Simulation summary

Au2Er (space group I4/mmm) / DFT-r2SCAN / optical reflectivity R at 450 nm 39 % / optical reflectivity R at 550 nm 59 % / optical reflectivity R at 633 nm 55 % / optical reflectivity R at 650 nm 54 %
GaAgSr (space group P63/mmc) / DFT-r2SCAN / optical reflectivity R at 450 nm 63 % / optical reflectivity R at 550 nm 64 % / optical reflectivity R at 633 nm 67 % / optical reflectivity R at 650 nm 67 %
Pd3AgHg2 (space group Cmmm) / DFT-r2SCAN / optical reflectivity R at 450 nm 52 % / optical reflectivity R at 550 nm 54 % / optical reflectivity R at 633 nm 58 % / optical reflectivity R at 650 nm 59 %
Heusler SnMnNi2 (space group Fm-3m) / DFT-r2SCAN / optical reflectivity R at 450 nm 36 % / optical reflectivity R at 550 nm 41 % / optical reflectivity R at 633 nm 47 % / optical reflectivity R at 650 nm 46 %
CuMnHf2 (space group P4/mmm) / DFT-r2SCAN / optical reflectivity R at 450 nm 40 % / optical reflectivity R at 550 nm 49 % / optical reflectivity R at 633 nm 47 % / optical reflectivity R at 650 nm 47 %
Al7Ag2LaCa2 (space group R-3m) / DFT-r2SCAN / optical reflectivity R at 450 nm 55 % / optical reflectivity R at 550 nm 60 % / optical reflectivity R at 633 nm 59 % / optical reflectivity R at 650 nm 59 %
Au7Pd5Sr (space group Imm2) / DFT-r2SCAN / optical reflectivity R at 450 nm 48 % / optical reflectivity R at 550 nm 52 % / optical reflectivity R at 633 nm 56 % / optical reflectivity R at 650 nm 57 %
CoFeGd2Si2 (space group P-4m2) / DFT-r2SCAN / optical reflectivity R at 450 nm 37 % / optical reflectivity R at 550 nm 40 % / optical reflectivity R at 633 nm 47 % / optical reflectivity R at 650 nm 48 %
Sr2MgSn6 (space group P-3m1) / DFT-r2SCAN / optical reflectivity R at 450 nm 63 % / optical reflectivity R at 550 nm 63 % / optical reflectivity R at 633 nm 60 % / optical reflectivity R at 650 nm 61 %
AlPt12Hf3 (space group P4/mmm) / DFT-r2SCAN / optical reflectivity R at 450 nm 60 % / optical reflectivity R at 550 nm 57 % / optical reflectivity R at 633 nm 60 % / optical reflectivity R at 650 nm 60 %
CuY2Ge6 (space group Amm2) / DFT-r2SCAN / optical reflectivity R at 450 nm 60 % / optical reflectivity R at 550 nm 62 % / optical reflectivity R at 633 nm 64 % / optical reflectivity R at 650 nm 64 %
Al5Mo (space group R-3c) / DFT-r2SCAN / optical reflectivity R at 450 nm 52 % / optical reflectivity R at 550 nm 53 % / optical reflectivity R at 633 nm 54 % / optical reflectivity R at 650 nm 55 %